Computed values

Au (Fm-3m) was studied in optB88-vdW, where its cell volume V (4 atoms) equals 73.15 Å³ and its volume per atom equals 18.29 Å³.
Within rigid-ion Morse (force field), TiO2 (P6222) is found to have a cell volume V (Z = 3) of 172.7 Å³.
Ca3Rh2Ge3O12 (Ia-3d) was studied in DFT (r2SCAN), where its cell volume V equals 1888 Å³, its number of formula units Z equals 8 and its volume per atom equals 11.80 Å³.
Within DFT-PBEsol, Li4Lu5Zr10N20 (C2/m) is found to have a cell volume V of 960.2 Å³ and a number of atoms in the cell of 78.
Within DFT-PBEsol, Pb4SSe2Te (P4/mmm) is found to have a cell volume V (8 atoms) of 232.4 Å³.
HfRuTi2N2 (Pm) was studied in hybrid DFT (HSE06), where its cell volume V (Z = 1) equals 74.75 Å³.
Within HSE06+D3, Li2SiTeSe2 (Cmc21) is found to have a cell volume V of 559.0 Å³, a number of atoms in the cell of 24 and a volume per atom of 23.29 Å³.
Sc2Se (P-3m1) was studied in DFT-PBEsol, where its cell volume V equals 65.68 Å³ and its number of atoms in the cell equals 3.
K3LaCl6 (Fm-3m) was studied in DFT (r2SCAN), where its cell volume V equals 1478 Å³, its number of formula units Z equals 4 and its volume per atom equals 36.95 Å³.
Within r2SCAN+rVV10, Ag3PTe4 (Pmn21) is found to have a cell volume V (16 atoms) of 475.2 Å³.
Within PET-MAD-S 1.6 (machine-learned potential), Ag2GaBSe4 (Ama2) (remark: doubtful: it relaxed to a cell whose proportions differ from the given one's by over 8%) is found to have a cell volume V of 748.7 Å³, a number of formula units Z of 4 and a volume per atom of 23.40 Å³.
Within DFT-PBEsol, MnIr3Al2 (P-3m1) is found to have a cell volume V of 80.41 Å³, a number of formula units Z of 1 and a volume per atom of 13.40 Å³.
NbOCl2 (C2/m) was studied in HSE06+D3, where its cell volume V (16 atoms) equals 327.0 Å³.
Bi16O25 (I-42m) was studied in r2SCAN+rVV10, where its cell volume V equals 1329 Å³ and its number of atoms in the cell equals 82.
Ga3AsSb2 (Pmm2) was studied in PET-OMat-S+D3(BJ) (machine-learned potential), where its cell volume V equals 321.3 Å³ and its number of atoms in the cell equals 12.
Within PBE+U, Rb3NiF6 (P-1) is found to have a cell volume V of 188.7 Å³, a number of formula units Z of 1 and a volume per atom of 18.87 Å³.
Within DFT-PBEsol, PbHgS2 (Pmc21) is found to have a cell volume V of 229.5 Å³ and a number of atoms in the cell of 8.
InGaAlAsSb2 (P1) was studied in DFT-PBEsol, where its cell volume V equals 171.2 Å³, its number of formula units Z equals 1 and its volume per atom equals 28.54 Å³.
LaAgCdSb2 (P3m1) was studied in PET-OMat-S (machine-learned potential), where its cell volume V equals 145.9 Å³ and its number of formula units Z equals 1.
Within SevenNet-l3i5 (machine-learned potential), Zr2Rh2Ag (P4/mbm) is found to have a cell volume V (10 atoms) of 186.1 Å³.
Within PET-OMat-S (machine-learned potential), Ag2AuSn (P3m1) is found to have a cell volume V (Z = 1) of 80.23 Å³.
BaSrTi2O6 (P4mm) was studied in PET-MAD-S 1.6 (machine-learned potential), where its cell volume V equals 124.3 Å³ and its number of atoms in the cell equals 10.
Within HSEsol+SOC, MgZrCuRh (P-42m) is found to have a cell volume V (16 atoms) of 256.2 Å³.
Ag2GaSn (P-6m2) was studied in DFT-PBE, where its cell volume V equals 81.84 Å³ and its number of formula units Z equals 1.
Sc6TeO12 (R-3) was studied in DFT (r2SCAN), where its cell volume V (hexagonal axes) equals 647.5 Å³ and its number of atoms in the cell equals 57.
TmAgTe2 (P3m1) was studied in r2SCAN+rVV10, where its cell volume V (Z = 1) equals 122.3 Å³.
Within hybrid DFT (HSE06), Y2GaAl4Si (Amm2) is found to have a cell volume V (16 atoms) of 303.9 Å³ and a volume per atom of 18.99 Å³.
Within DFT-PBEsol, Rh2NiCu2 (Immm) is found to have a cell volume V of 121.7 Å³ and a number of atoms in the cell of 10.
Ga3B2N5 (I-4m2) was studied in DFT-PBEsol, where its cell volume V equals 178.5 Å³, its number of formula units Z equals 2 and its volume per atom equals 8.927 Å³.
HfZrSiGe (Pmn21) was studied in SevenNet-l3i5 (machine-learned potential), where its cell volume V (8 atoms) equals 144.9 Å³ and its volume per atom equals 18.12 Å³.
Within hybrid DFT (HSE06), In2Si2S3O3 (P1) is found to have a cell volume V of 172.3 Å³ and a number of formula units Z of 1.
TaCoCuAl (Pmm2) was studied in DFT (r2SCAN), where its cell volume V equals 54.17 Å³ and its number of atoms in the cell equals 4.